DFT results

Within PBE+D3, GaAlP2 (P3m1) is found to have a unit cell volume of 82.14 Å³, a number of atoms in the cell of 4 and a volume per atom of 20.53 Å³.